Simulation summary

Task: estimate the SevenNet-l3i5+D3(BJ) (machine-learned potential) result for monoclinic W3MoS4Se4 in Cm.
Answer: cell volume V 443.3 Å³, number of formula units Z 2 and volume per atom 18.47 Å³

Task: estimate the r2SCAN+U+rVV10 result for tetragonal TiMoBr6 in P42/m.
Answer: cell volume V 488.0 Å³, number of atoms in the cell 16 and volume per atom 30.50 Å³

Task: estimate the PBEsol result for rock-salt cesium fluoride.
Answer: cell volume V (8 atoms) 213.8 Å³ and volume per atom 26.72 Å³

Task: estimate the rev-vdW-DF2 result for ScHf3Nb2 in P-62m.
Answer: cell volume V (Z = 1) 126.0 Å³ and volume per atom 21.01 Å³

Q: What does PET-OMat-S (machine-learned potential) give for hexagonal CaPd3Au2 in P6/mmm?
A: The cell volume V (6 atoms) is 116.7 Å³.

Q: What does r2SCAN give for monoclinic Na2Zn3SnP4 in Cm?
A: The cell volume V is 412.2 Å³ and the number of formula units Z is 2.

Task: estimate the r2SCAN result for tetragonal cesium tetrachloropalladate(II) in P4/mmm.
Answer: cell volume V (Z = 1) 263.8 Å³ and volume per atom 37.68 Å³

Task: estimate the r2SCAN result for monoclinic Ba3Ag4Sn2 in C2/m.
Answer: cell volume V 579.0 Å³, number of atoms in the cell 18 and volume per atom 32.17 Å³

Q: What does Stillinger-Weber (force field) give for CdZnS2 in R3m?
A: The cell volume V (hexagonal axes) is 265.9 Å³ and the number of formula units Z is 3.

Task: estimate the r2SCAN result for triclinic ZnInGaSe2STe in P1.
Answer: cell volume V 188.6 Å³ and number of formula units Z 1

Q: What does r2SCAN give for orthorhombic Y4PS3 in Cmmm?
A: The cell volume V (16 atoms) is 345.8 Å³.

Task: estimate the Stillinger-Weber (force field) result for orthorhombic Zn3CdTe2Se2 in Cmm2.
Answer: cell volume V 429.0 Å³, number of formula units Z 2 and volume per atom 26.81 Å³